YCa₂Sr (P4/mmm) by r2SCAN meta-GGA → minimum Ca–Y interatomic distance 3.72 Å, nearest-neighbour Sr–Sr distance 3.97 Å
ZrBr₂ (P-1) by r²SCAN+rVV10 → minimum Zr–Br interatomic distance 2.63 Å
Pt₆Ba₂GeB (R-3m) by r2SCAN meta-GGA → minimum Pt–B interatomic distance 2.17 Å, minimum Pt–Ge interatomic distance 2.57 Å, minimum Ba–Pt interatomic distance 3.25 Å
BiSn₃Rh₄ (Pm) by r2SCAN meta-GGA → minimum Rh–Sn interatomic distance 2.64 Å, minimum Rh–Bi interatomic distance 2.69 Å
BeGdRbS₃ (Cmcm) by r²SCAN+rVV10 → minimum Be–S interatomic distance 2.08 Å, minimum Gd–S interatomic distance 2.72 Å, minimum Rb–S interatomic distance 3.35 Å
AlTi₇ (Fm-3m) by r2SCAN meta-GGA → minimum Ti–Al interatomic distance 2.89 Å, nearest-neighbour Ti–Ti distance 2.89 Å
Ag₄Br₅Cl₂ (P-1) by r²SCAN+rVV10 → minimum Ag–Cl interatomic distance 2.44 Å, minimum Ag–Br interatomic distance 2.62 Å
AlNi₆Ti₅ (Immm) by r2SCAN meta-GGA → minimum Ni–Al interatomic distance 2.46 Å, minimum Ti–Ni interatomic distance 2.49 Å, nearest-neighbour Ti–Ti distance 2.71 Å
GaCr₃ (Pm-3n) by r2SCAN meta-GGA → nearest-neighbour Cr–Cr distance 2.43 Å, minimum Cr–Ga interatomic distance 2.72 Å
CoBa₂CsO₄ (Cmcm) by r²SCAN+U → minimum Co–O interatomic distance 1.80 Å, minimum Ba–O interatomic distance 2.62 Å, minimum Cs–O interatomic distance 3.35 Å
Pa₃K₅Se₈ (R-3m) by r²SCAN+rVV10 → minimum Pa–Se interatomic distance 2.90 Å, minimum K–Se interatomic distance 3.12 Å
TlPb2CeBr8 (P2/m) by r²SCAN+U → minimum Ce–Br interatomic distance 2.92 Å, minimum Pb–Br interatomic distance 2.96 Å, minimum Tl–Br interatomic distance 3.25 Å
MgCa₂Li₄Si₂N₆ (C2/m) by r2SCAN meta-GGA → minimum Si–N interatomic distance 1.74 Å, minimum Li–N interatomic distance 2.11 Å, minimum Mg–N interatomic distance 2.19 Å, minimum Ca–N interatomic distance 2.42 Å
HfNi9Si2 (P4/mmm) by r2SCAN meta-GGA → minimum Ni–Si interatomic distance 2.42 Å, nearest-neighbour Ni–Ni distance 2.44 Å, minimum Hf–Ni interatomic distance 2.52 Å
NaCm(CO₃)₂ (Pmc2₁) by r2SCAN meta-GGA → minimum C–O interatomic distance 1.28 Å, minimum Na–O interatomic distance 2.29 Å, shortest Cm–O bond length 2.45 Å
SrMg₃C₄O₁₂ (R32) by r2SCAN meta-GGA → minimum C–O interatomic distance 1.27 Å, minimum Mg–O interatomic distance 2.02 Å, minimum Sr–O interatomic distance 2.49 Å